Q: What does r2SCAN meta-GGA give for NaLaNiRhO6 (Cm, no. 8) (remark: the magnetic order is undecided)?
A: The net magnetic moment is 0.00 μB/formula unit.

Q: What does r2SCAN meta-GGA give for YBeB2 (Pbam)?
A: The net magnetic moment is 0.00 μB/formula unit.

Q: What does r²SCAN+rVV10 give for Mg2CdZn2Te5 (I-4m2, no. 119)?
A: The net magnetic moment is 0.00 μB/formula unit.

Task: estimate the LAK result for Mg2BeP2 (P3m1, no. 156).
Answer: net magnetic moment 0.00 μB/formula unit